Calculated properties

Hf2TiNbN4 [I-4m2] by PBE → average volume per atom 11.1 A^3/atom
Li2SrSnS4 [I-42m], (100) slab by r2SCAN+rVV10 → VBM depth below vacuum (semi-local functional) 6.88 eV, surface electron affinity Eea calculated with a semilocal XC functional 3.93 eV
Li3HSe [P6_3/mmc] by r2SCAN+rVV10 → formation energy -1.01 eV/atom
neodymium vanadate [I4_1/amd], (100) slab by r2SCAN → E_surf 0.60 J/m²
CaCo2Ge2 [I4/mmm] by SCAN → density of states N(E) averaged over approximately EF ± 0.2 eV 0.345 states/eV per atom
cubic BaF2 [Fm-3m] by GW (G0W0@PBE) → computed smallest valence-to-conduction band gap at the same k-point 9.831 eV; vs expt.: smallest direct gap 11.0 eV (fluorite, single crystal, Γ15-Γ1 interband transition, above exciton peak, reflection spectra)
FeB-type thorium monosilicide by r2SCAN → calculated density 8.85 g cm⁻³, energy relative to competing phases -50 meV/atom, energy of cohesion 6.02 eV/atom, N(EF) 0.55 per eV per atom; vs expt.: density 9.03 g/cm³ (B27, calculated from lattice constants, X-ray)
Mg5Mn2O8 [Immm] by r2SCAN → formation energy -2.66 eV/atom